DFT results

According to HSE06 hybrid DFT, AgPF6 in Fm-3m has a calculated energy band gap of 5.4 eV.
According to r2SCAN meta-GGA, RhAu4 in I4/m has a principal component of the electric field gradient at the rhodium site of 2.07 ×10²¹ V/m² and a η of the EFG at Rh of 0.00.
According to r²SCAN+rVV10, Cs4CaSn3Br12 in Im-3m has an n-type DOS effective mass of 1.3 m0, an effective density of states for electrons at T = 300 K of 3.6e+19 per cm³, an E_CB2 − E_CB1 of 0.00 eV, a hole eff. mass of 0.21 m0, a valence band DOS mass of 0.19 m0 and a valence band effective density of states Nv at 300 K of 2.1e+18 per cm³.
At the r2SCAN meta-GGA level, Ca3MgAu2 in Immm (remark: metallic, and in good metals electrons carry most of the heat) shows a K/μ of 2.51, a speed of longitudinal sound waves of 3.43 km/s, a transverse sound velocity of 1.75 km/s, an average speed of sound of 1.96 km/s, a Debye temperature of 196 K and a minimum lattice contribution to the thermal conductivity of 0.43 W/(m K).
At the r2SCAN meta-GGA level, CaY2HfSe6 in C2/c shows a calculated energy band gap of 1.7 eV.
According to r2SCAN meta-GGA, Al4PbO7 in C2/c (remark: with spin-orbit coupling) has an E_compound − E_competing phases of 41 meV per atom.
According to r²SCAN + spin-orbit coupling, holes in Sr7H12Br2 in P-6 has a Seebeck coefficient α for a doping density of 1e+18/cm³ at 300 K of 680 μV K⁻¹, a Seebeck coefficient α for a doping density of 1e+19/cm³ at 300 K of 482 μV K⁻¹, a Seebeck coefficient α for a doping density of 1e+20/cm³ at 300 K of 288 μV K⁻¹ and a Seebeck coefficient α for a doping density of 1e+21/cm³ at 300 K of 110 μV K⁻¹.
At the HSE06 hybrid DFT level, GaCo2Nb2P in I-42d shows a V/N of 14 Å³ per atom.
According to HSE06 hybrid DFT, monoclinic lanthanum oxyorthosilicate(10-1) surface (O termination above O and La, from the bulk band edges) has an E_vac − E_VBM of 7.2 eV.
At the r2SCAN meta-GGA level, GaIrEr(001) surface in Pnma (Er termination above Ir) shows a γ_surf of 1.6 J/m^2.
At the r²SCAN + spin-orbit coupling level, TlBi3O4Cl2 in Amm2 shows a valence-band spin splitting of 9 meV, a magnitude of the conduction-band spin splitting of 85 meV and a conduction-band spin-splitting coefficient α of 0.91 eV Å.
At the r²SCAN+rVV10 level, C8H16CuN4O2 in P-1 shows a per-atom electron population of the occupied N(2p) states of 3.5, a N 2p-band center vs. VBM (occupied states) of -4.15 eV, a per-atom electron population of the occupied H(1s) states of 0.7, a H 1s-band center vs. VBM (occupied states) of -5.65 eV, a per-atom electron population of the occupied Cu(3d) states of 9.3 and a Cu 3d-band center vs. VBM (occupied states) of -2.27 eV.
According to r2SCAN meta-GGA, AlGaAg2S4 in I-4 has a C16 of 0.4 GPa.
According to r²SCAN+rVV10, the Tl(0001)–YPO4(100) interface (remark: this method failed a lab check: a work of adhesion's change between two substrates) has an interface separation energy of 0.490 J/m^2, a work of adhesion (lesser of the work of separation and twice the metal surface energy) of 0.487 J/m^2 and an equilibrium wetting angle θeq of 87.8 degrees.
At the r²SCAN+rVV10 level, Fm-3m Rh(110) on I-43d Bi4Ge3O12(110) shows a shortest distance across the interface of 2.07 Å and an interface dipole potential step ΔV of -0.256 eV.
At the r²SCAN+rVV10 level, Fm-3m InTe(110) on Cc Cu2GeSe3(010) shows a shortest distance across the interface of 2.62 Å and an interface dipole potential step ΔV of -0.40 eV.